r²SCAN run on cubic Hf-W-Mn compound HfWMn₂ (Fm-3m) finished: volume of the unit cell = 226.7 Å³, number of formula units Z = 4, volume per atom = 14.17 Å³
r²SCAN run on triclinic Li₈Cr₂O₉ (lithium chromium oxide) (P-1) finished: volume of the unit cell (19 atoms) = 183.7 Å³, volume per atom = 9.670 Å³
PBEsol run on orthorhombic GeScSi (Cmcm) finished: volume of the unit cell = 204.8 Å³, number of atoms in the cell = 12
PBEsol run on FeGeAl (I4mm) finished: volume of the unit cell (6 atoms) = 77.86 Å³
SevenNet-l3i5 (machine-learned potential) run on hexagonal BNi₆Si₂ (P-62m) finished: volume of the unit cell = 92.41 Å³, number of formula units Z = 1, volume per atom = 10.27 Å³
PET-OMat-S (machine-learned potential) run on orthorhombic AsGe₂Ni₄SbY₂ (Amm2) finished: volume of the unit cell (20 atoms) = 340.9 Å³
HSEsol run on Rh4NiPtAl6 (I4/mmm) finished: volume of the unit cell (24 atoms) = 309.0 Å³, volume per atom = 12.87 Å³
PBEsol run on rhombohedral Sc₃Ti₅N₈ (scandium titanium nitride) (R-3m) finished: volume of the unit cell (hexagonal axes, Z = 3) = 475.0 Å³, volume per atom = 9.896 Å³
OFR2 run on tetragonal CaLiSb (calcium lithium antimonide) (I4/mmm) finished: volume of the unit cell = 307.2 Å³, number of atoms in the cell = 12, volume per atom = 25.60 Å³
r²SCAN run on orthorhombic Ir-Cu-Al compound IrCuAl₂ (Cmme) finished: volume of the unit cell = 212.6 Å³, number of atoms in the cell = 16
r2SCAN+U run on orthorhombic CuAuCrO₅ (copper gold chromium oxide) (Cmmm) finished: volume of the unit cell = 377.3 Å³, number of atoms in the cell = 32
r²SCAN run on orthorhombic Er-Os compound Er₂Os (Pnma) finished: volume of the unit cell = 274.7 Å³, number of atoms in the cell = 12
PET-MAD-S 1.6 (machine-learned potential) run on cubic Laves phase Ir₂Y finished: volume of the unit cell = 430.6 Å³, number of formula units Z = 8
AM05 run on hexagonal Ti-Ag compound TiAg (P-6m2) finished: volume of the unit cell (2 atoms) = 33.01 Å³
PBEsol run on orthorhombic Hg₃Se₂SnTe₂ (Pmmm) finished: volume of the unit cell (8 atoms) = 206.6 Å³
PBEsol run on TiNbB2Cl2 (P3m1) finished: volume of the unit cell (Z = 1) = 86.40 Å³, volume per atom = 14.40 Å³
rigid-ion Morse (force field) run on inverse spinel magnesium orthotitanate (Imma) finished: volume of the unit cell = 307.6 Å³, number of formula units Z = 4
PBE run on rhombohedral Cr-Ni compound CrNi₃ (R-3m) finished: volume of the unit cell (hexagonal axes, Z = 3) = 132.1 Å³, volume per atom = 11.01 Å³
PBE run on cubic Mg-Tl-Al compound Mg₂TlAl (F-43m) finished: volume of the unit cell (16 atoms) = 368.8 Å³
r²SCAN run on orthorhombic Li₃BeF₅ (lithium beryllium fluoride) (Pmn2₁) finished: volume of the unit cell = 166.7 Å³, number of formula units Z = 2
rVV10 run on trigonal Ni₃₁Si₁₂ (nickel silicide) (P321) finished: volume of the unit cell (43 atoms) = 480.3 Å³
rVV10 run on triclinic Cl₂HfSe₂ (P-1) finished: volume of the unit cell = 255.3 Å³, number of formula units Z = 2
PBEsol run on Pt4Ru5 (I4/mmm) finished: volume of the unit cell (18 atoms) = 253.0 Å³
r²SCAN run on orthorhombic V₄P₃ (vanadium phosphide) (Cmcm) finished: volume of the unit cell (Z = 8) = 740.3 Å³, volume per atom = 13.22 Å³
r2SCAN+D4 run on trigonal In₃GaAl₂As₆ (indium gallium aluminum arsenide) (P3m1) finished: volume of the unit cell (Z = 1) = 304.3 Å³
r²SCAN run on monoclinic Na₂Ca₂WO₆ (sodium calcium tungsten oxide) (C2/m) finished: volume of the unit cell = 307.3 Å³, number of atoms in the cell = 22, volume per atom = 13.97 Å³
r²SCAN run on tetragonal ScTiH₄ (scandium titanium hydride) (P4/mmm) finished: volume of the unit cell (6 atoms) = 48.54 Å³
r2SCAN+U+rVV10 run on InVI3 (R3c) finished: volume of the unit cell (hexagonal axes) = 1054 Å³, number of atoms in the cell = 30, volume per atom = 35.12 Å³
PBEsol run on trigonal GeSi₁₁ (P31m) finished: volume of the unit cell = 242.8 Å³, number of formula units Z = 1
r2SCAN+U run on monoclinic CdCuO₆Se₂ (P2₁/c) finished: volume of the unit cell (40 atoms) = 571.2 Å³
BEEF-vdW run on TaWSiC3 (Cm) finished: volume of the unit cell (12 atoms) = 150.5 Å³
PBE run on trigonal Ga₅AlN₆ (gallium aluminum nitride) (P31m) finished: volume of the unit cell (12 atoms) = 138.8 Å³